Zn5SeTe4 (I-4) by DFT (PBEsol) => cell volume 535.0 Å³, number of atoms in the cell 20
CaNiCoC2 (I-4m2) by PET-OMat-S (machine-learned potential) => cell volume (10 atoms) 116.5 Å³
KYSn2O6 (P4/mmm) by MACE-MPA-0 (machine-learned potential) => cell volume (Z = 1) 134.6 Å³
Ga4Cr2O9 (P-3c1) by r2SCAN+U => cell volume (Z = 2) 290.4 Å³
CsCl-type calcium oxide by AFQMC => cell volume (2 atoms) 24.60 Å³, volume per atom 12.30 Å³
CrCo2Ir2ZnGa2 (P4mm) by DFT (PBEsol) => cell volume 99.38 Å³, number of atoms in the cell 8
Pb2Nb2O3(SeO3)4 (C2/c) by DFT (PBE) => cell volume 1525 Å³, number of atoms in the cell 92, volume per atom 16.58 Å³
Pb2HfTiO6 (Imm2) by DFT (PBEsol) => cell volume (20 atoms) 262.2 Å³
Ba3RhSbO7 (I4mm) by optB88-vdW => cell volume 375.0 Å³, number of atoms in the cell 24, volume per atom 15.62 Å³
Ni7Cu5 (Pmm2) by DFT (PBEsol) => cell volume (Z = 1) 128.6 Å³, volume per atom 10.72 Å³
BaAg5 (P6/mmm) by r2SCAN meta-GGA => cell volume 136.1 Å³, number of atoms in the cell 6
Zr2HfNbSi4Bi4 (I4mm) by DFT (PBEsol) => cell volume (Z = 2) 489.4 Å³
PdSe (P63/mmc) by SCAN => cell volume (4 atoms) 73.05 Å³, volume per atom 18.26 Å³
ZnZr2N2Se2 (R3m) by r2SCAN meta-GGA => cell volume (hexagonal axes, Z = 3) 363.5 Å³
Mg5Ge2N6 (Pmma) by HSE06 hybrid DFT => cell volume (26 atoms) 306.0 Å³
TiTaCo2 (Pmm2) by SevenNet-0 (machine-learned potential) => cell volume (4 atoms) 55.41 Å³, volume per atom 13.85 Å³
LBO (lithium triborate) (Pna2_1) by r2SCAN meta-GGA => cell volume (36 atoms) 319.7 Å³, volume per atom 8.880 Å³
RbAg2P4 (I4/mmm) by r2SCAN meta-GGA => cell volume (Z = 2) 317.4 Å³, volume per atom 22.67 Å³
In2AlP2As (Cm) by r2SCAN-L => cell volume (12 atoms) 296.0 Å³, volume per atom 24.67 Å³
V2ReB2 (Pmmn) by r2SCAN meta-GGA => cell volume 101.1 Å³, number of atoms in the cell 10
LaYNb2O8 (I-4) by r2SCAN+D3(BJ)-ATM => cell volume 315.6 Å³, number of formula units Z 2
Ga4AsP3 (P-43m) by PET-OMAD-S (machine-learned potential) => cell volume 165.8 Å³, number of atoms in the cell 8
In5As4P (Imm2) by GFN1-xTB (tight binding) => cell volume (20 atoms) 555.0 Å³
ScNiC2 (Amm2) by r2SCAN meta-GGA => cell volume 84.64 Å³, number of atoms in the cell 8, volume per atom 10.58 Å³
SnPtS4 (C2/m) by PBE+D3(BJ) => cell volume 244.6 Å³, number of formula units Z 2
GdY3Ni4 (Pm) by r2SCAN meta-GGA => cell volume 161.1 Å³, number of atoms in the cell 8
RhGa (P63/mmc) by r2SCAN meta-GGA => cell volume 61.20 Å³, number of atoms in the cell 4
Ba2NiAs2 (C2/m) by r2SCAN meta-GGA => cell volume 543.6 Å³, number of formula units Z 4
CdGeP2S6 (R3) by r2SCAN+D4 => cell volume (hexagonal axes, 30 atoms) 681.6 Å³
Bi3GaO6 (Cmc2_1) by r2SCAN meta-GGA => cell volume 615.2 Å³, number of formula units Z 4, volume per atom 15.38 Å³
ZrMoW4 (F-43m) by DFT (PBEsol) => cell volume 414.7 Å³, number of formula units Z 4, volume per atom 17.28 Å³
InNbO3 (Fd-3m) by HSE06 hybrid DFT => cell volume 1178 Å³, number of atoms in the cell 80